DFT results

HoRu4B4 [I41/acd] / r2SCAN meta-GGA / energy above hull 0.0 meV/atom / states at Fermi level 0.77 per eV per atom / unenhanced Sommerfeld coefficient 16.29 mJ/(mol K²) / density 9.84 g/cm³
TiTa2Nb6 [C2/m] / r2SCAN meta-GGA / energy above hull 14 meV/atom / cohesive energy 6.57 eV/atom / states at Fermi level 1.37 per eV per atom / unenhanced Sommerfeld coefficient 28.98 mJ/(mol K²) / density 9.96 g/cm³ / formation energy with spin-orbit coupling 0.009 eV/atom
VNiPt3 [C2/c] / r2SCAN meta-GGA / energy above hull 47 meV/atom / cohesive energy 5.67 eV/atom / states at Fermi level 1.04 per eV per atom / unenhanced Sommerfeld coefficient 12.30 mJ/(mol K²) / density 16.52 g/cm³ / formation energy with spin-orbit coupling -0.384 eV/atom
Mg2RhSn2 [C2/m] / r2SCAN meta-GGA / energy above hull 63 meV/atom / cohesive energy 3.41 eV/atom / states at Fermi level 0.37 per eV per atom / unenhanced Sommerfeld coefficient 4.30 mJ/(mol K²) / density 6.03 g/cm³ / formation energy with spin-orbit coupling -0.330 eV/atom